GGA-PBEsol gives strontium aluminum germanide (SrAl$_2$Ge$_2$) (P-3m1) a volume of the unit cell of 113.4 Å³ and a number of atoms in the cell of 5.

r2SCAN+D4 predicts that Ba2NF (R-3m) has a cell volume (hexagonal axes, 12 atoms) of 272.9 Å³.

r2SCAN+U predicts that copper manganese iron oxide (Cu$_2$MnFeO$_4$) (P-1) has a unit cell volume of 91.76 Å³ and a number of formula units Z of 1.

GGA-PBEsol predicts that ordered CsBa$_{0.5}$Sr$_{0.5}$TeF (P4mm) has a unit cell volume of 252.3 Å³ and a number of atoms in the cell of 8.

vdW-DF3-opt2 predicts that rock-salt GaN (Fm-3m) has a conventional cell volume (8 atoms) of 76.46 Å³ and a volume per atom of 9.557 Å³.

PET-MAD-S 1.6 (machine-learned potential) predicts that In3AsS2 (C2/m) has a unit cell volume of 271.3 Å³ and a number of formula units Z of 2.

GGA-PBEsol predicts that Cd$_2$SO (Pmc2$_1$) has a volume of the unit cell of 160.8 Å³, a number of atoms in the cell of 8 and a volume per atom of 20.10 Å³.

GGA-PBEsol predicts that intermetallic Cd$_3$Ag$_2$ (P4/mmm) has a unit cell volume (10 atoms) of 185.5 Å³.

GFN1-xTB (tight binding) gives Ge$_4$Si (Imma) a cell volume of 476.7 Å³ and a number of formula units Z of 4.

TM gives intermetallic NiIn$_2$ (I4/mcm) a volume of the unit cell (Z = 4) of 215.2 Å³ and a volume per atom of 17.93 Å³.

revPBE+D3 predicts that Cs2CuCl4 (Pnma) has a unit cell volume of 952.6 Å³, a number of atoms in the cell of 28 and a volume per atom of 34.02 Å³.

r²SCAN gives calcium copper indium nitride (Ca$_8$Cu$_3$In$_4$N$_5$) (Immm) a unit cell volume (40 atoms) of 780.0 Å³.

GGA-PBEsol predicts that Be$_3$ZnO$_3$S (Pm) has a unit cell volume of 79.48 Å³ and a number of atoms in the cell of 8.

r2SCAN+rVV10 gives barium calcium germanide (BaCaGe) (Pnma) a conventional cell volume of 393.5 Å³ and a number of formula units Z of 4.

GGA-PBE gives Ti$_2$GeSi$_3$ (Amm2) a cell volume V of 178.3 Å³, a number of formula units Z of 2 and a volume per atom of 14.86 Å³.

r2SCAN+rVV10 gives Nb6C3P2Cl2 (P-3m1) a unit cell volume (Z = 1) of 192.4 Å³ and a volume per atom of 14.80 Å³.

PET-OMat-S (machine-learned potential) predicts that cobalt germanide (Co$_2$Ge) (Pnma) has a cell volume of 139.0 Å³, a number of formula units Z of 4 and a volume per atom of 11.58 Å³.

HSE predicts that mercury zinc selenide (HgZnSe$_2$) (Pmc2$_1$) has a unit-cell volume of 209.0 Å³ and a number of formula units Z of 2.

r2SCAN+rVV10 predicts that Pd5Te3 (C2) has a cell volume of 657.6 Å³, a number of atoms in the cell of 32 and a volume per atom of 20.55 Å³.

GGA-PBEsol predicts that cadmium tin chloride (CdSnCl$_6$) (P312) has a unit-cell volume (Z = 1) of 193.9 Å³ and a volume per atom of 24.24 Å³.

r2SCAN+rVV10 gives CsNa4Bi4 (P4/mmm) a volume of the conventional unit cell (Z = 1) of 295.7 Å³.

r²SCAN gives Al$_3$PAsSb (Cm) a conventional cell volume (24 atoms) of 578.9 Å³.

GGA-PBEsol predicts that intermetallic Sc$_2$HfTaRu$_4$ (P4/mmm) has a unit cell volume (8 atoms) of 127.0 Å³.

r2SCAN+rVV10 gives TaNi2 (I4/mmm) a volume of the unit cell (Z = 2) of 76.70 Å³.

r²SCAN gives ScMg4In5 (P4/mmm) a unit cell volume (10 atoms) of 225.8 Å³.

GGA-PBEsol predicts that NaH$_2$AlCO$_5$ (Imma) has a cell volume (40 atoms) of 387.3 Å³.

PET-MAD-S 1.6+D3(BJ) (machine-learned potential) gives Po3AsP (P2/c) a unit cell volume of 599.5 Å³ and a number of formula units Z of 4.

PET-OMat-S+D3(BJ) (machine-learned potential) predicts that BiSb5Se9 (Cm) has a volume of the unit cell of 803.2 Å³ and a number of atoms in the cell of 30.

HSE06+D3 predicts that marokite (CaMn$_2$O$_4$) has a conventional cell volume of 297.1 Å³ and a number of formula units Z of 4.

r2SCAN+U gives Bi4NiCoO8 (P4/n) a cell volume V of 421.1 Å³ and a number of formula units Z of 2.

HSEsol predicts that KScTe2 (P63/mmc) has a unit cell volume (Z = 2) of 251.7 Å³.

GGA-PBE predicts that K2ZnZrS4 (F-43m) has a conventional cell volume of 1232 Å³, a number of atoms in the cell of 32 and a volume per atom of 38.50 Å³.